Bi1 O3 Sc1 in #161, vacancy on the Bi sublattice / the study of a defect (r²SCAN, against HSE06's band edges) / defect formation enthalpy at mid-gap EF under the growth conditions most favourable to the defect 0.55 eV
Be2 Po1 Te1 in #33, interstitial H atom / the study of a defect (r²SCAN, against HSE06's band edges) / defect formation enthalpy at mid-gap EF under the growth conditions most favourable to the defect 1.17 eV
Hg3 Mg1 Se4 in #215, interstitial Li atom / the study of a defect (r²SCAN+rVV10, against HSE06's band edges) / defect formation enthalpy at mid-gap EF under the growth conditions most favourable to the defect -0.30 eV / ΔEf of the interstitial (EF at mid-gap, μ of the pure element) -2.17 eV
c-BP, Ru incorporated on the B sublattice / the study of a defect (r²SCAN, against HSE06's band edges) / defect formation enthalpy at mid-gap EF under the growth conditions most favourable to the defect 3.23 eV
X2 phase Y2SiO5, interstitial Mg atom / the study of a defect (r²SCAN, against HSE06's band edges) / defect formation enthalpy at mid-gap EF under the growth conditions most favourable to the defect 0.37 eV / ΔEf of the interstitial (EF at mid-gap, μ of the pure element) -0.64 eV
Se4 Sn1 Sr3 in #217, As incorporated on the Se sublattice / the study of a defect (r²SCAN, against HSE06's band edges, with one trapped carrier's self-interaction removed) / defect formation enthalpy at mid-gap EF under the growth conditions most favourable to the defect 0.49 eV
Be1 Cs1 Rb1 Si1 Te4 in #5, Al incorporated on the Si sublattice / the study of a defect (r²SCAN+rVV10, against HSE06's band edges, with one trapped carrier's self-interaction removed) / defect formation enthalpy at mid-gap EF under the growth conditions most favourable to the defect 0.26 eV
Pd1 Se3 Si1 in #12, interstitial Na atom / the study of a defect (r²SCAN+rVV10, against HSE06's band edges) / defect formation enthalpy at mid-gap EF under the growth conditions most favourable to the defect 0.64 eV / ΔEf of the interstitial (EF at mid-gap, μ of the pure element) -1.54 eV
Mg2 N4 Sb1 Sc1 in #15, Zn incorporated on the Sc sublattice / the study of a defect (r²SCAN+rVV10, against HSE06's band edges) / defect formation enthalpy at mid-gap EF under the growth conditions most favourable to the defect 0.51 eV
Bi1 Cl1 Se1 in #62, interstitial H atom / the study of a defect (r²SCAN+rVV10, against HSE06's band edges) / defect formation enthalpy at mid-gap EF under the growth conditions most favourable to the defect 0.97 eV
tetragonal LaOF in #129, vacancy on the F sublattice / the study of a defect (r²SCAN, against HSE06's band edges) / defect formation enthalpy at mid-gap EF under the growth conditions most favourable to the defect -0.86 eV
open-framework Si (Si24) in #63, Nb at a substitutional site / the study of a defect (r²SCAN, against HSE06's band edges) / defect formation enthalpy at mid-gap EF under the growth conditions most favourable to the defect 4.41 eV / defect formation energy at mid-gap on the lowest-energy site under the most favorable growth conditions 4.41 eV
As4 In2 Mg1 Sn1 in #121, interstitial Zn atom / the study of a defect (r²SCAN+rVV10, against HSE06's band edges) / defect formation enthalpy at mid-gap EF under the growth conditions most favourable to the defect 1.45 eV / ΔEf of the interstitial (EF at mid-gap, μ of the pure element) 0.92 eV
C3H3O3N7 in #2, B incorporated on the C sublattice / the study of a defect (r²SCAN+rVV10, against HSE06's band edges) / defect formation enthalpy at mid-gap EF under the growth conditions most favourable to the defect 1.69 eV
In1 S1 in #139, interstitial Co atom / the study of a defect (r²SCAN, against HSE06's band edges) / defect formation enthalpy at mid-gap EF under the growth conditions most favourable to the defect 0.44 eV / ΔEf of the interstitial (EF at mid-gap, μ of the pure element) 0.44 eV
Be1 N2 Si1 in #26, interstitial Cu atom / the study of a defect (r²SCAN, against HSE06's band edges) / defect formation enthalpy at mid-gap EF under the growth conditions most favourable to the defect 6.44 eV / E_f(Cu_i) at EF = E_VBM + Eg/2 with μ_Cu at its elemental value 6.44 eV